Calculated properties

Within r2SCAN, MnLa₃N₅ [I4/mcm] is found to have a G of 67.5 GPa, a Young's modulus (Y) of 174 GPa, a Poisson's ratio (μ) of 0.29, a calculated density of 6.81 g/cm3, a bulk modulus of elasticity of 136 GPa and a universal elastic anisotropy index of 0.27.

Within r2SCAN with spin–orbit coupling, C₁₅H₁₇N₃O₃ [P1̄] is found to have an Eg (r2SCAN+SOC) of 3.84 eV.

Within r2SCAN, PtTi [Cmcm] is found to have a volume-normalised absorption cross-section of a small spherical particle in water over 400–700 nm of 12 μm²/μm³ and a volume-normalised absorption cross-section of a small spherical particle in water over 700–1350 nm of 3.5 μm²/μm³.

Within HSE06, CeHg2Co3F12 [C2/m] is found to have a magnitude of the largest Co magnetic moment within atomic spheres of 2.67 Bohr magnetons.

Ba4Au3Sn [Pmm2] was studied in r2SCAN, where its volume-normalised absorption cross-section of a small spherical particle in water over 400–700 nm equals 29 μm²/μm³ and its volume-normalised absorption cross-section of a small spherical particle in water over 700–1350 nm equals 9.7 μm²/μm³.

Mn₁₁ZrB [P1] was studied in r2SCAN, where its average Bader volume per Zr atom equals 15.6 Å³, its average Bader volume per Mn atom equals 13.9 Å³ and its average Bader volume per B atom equals 12.7 Å³.

Co2HfGe [Fm-3m] was studied in r2SCAN, where its volume-normalised absorption cross-section of a small spherical particle in water over 400–700 nm equals 7.3 μm²/μm³ and its volume-normalised absorption cross-section of a small spherical particle in water over 700–1350 nm equals 2.5 μm²/μm³.

Within r2SCAN, Mn₆ScGe₆ [P6/mmm] is found to have a G of 101 GPa and a Young's modulus (Y) of 243 GPa.